Calculated properties

Formula	Space group	Case	Functional	Remark	Result
Cs2PtH4	P42/mnm	neutral H vacancy (site 2 of 2), 28-atom cell	DD-r²SCANH	-	calculated gap between filled and empty levels 3.016 eV; net spin moment of the cell 1 μB; largest spin moment on one atom 0.328 μB
zinc-blende mercury selenide	-	-	HSEsol	-	calculated gap between filled and empty levels 0.000 eV
HfSnO4	Pmmm	neutral Sn vacancy (site 2 of 2), 24-atom cell	DD-RSH-CAM	-	calculated gap between filled and empty levels 0.772 eV; net spin moment of the cell 4 μB; largest spin moment on one atom 0.706 μB
Sr4RuGaO8	Cmmm	neutral Sr interstitial, 28-atom cell	hybrid DFT (HSE06)	not the ground state	calculated gap between filled and empty levels 1.808 eV; net spin moment of the cell 4 μB; largest spin moment on one atom 1.260 μB
trigonal HgZn2S2Te	P3m1	Se_S (site 2 of 4), 25% Se	DFT (r2SCAN)	-	calculated gap between filled and empty levels 0.000 eV
tetragonal ordered Sn0.25Si0.25Ge0.5	P-4m2	C_Ge (next to 4 Si), 1 in 16	DFT (r2SCAN)	-	calculated gap between filled and empty levels 0.000 eV
monoclinic In6NAs5	Cm	S_As (site 2 of 3), 1 in 15	DFT (r2SCAN)	-	calculated gap between filled and empty levels 0.000 eV
Cd2Zn2S3Te	R3m	Se substituting for Te, 1 in 4	r²SCAN+D3(BJ)-ATM+SOC	-	calculated gap between filled and empty levels 0.067 eV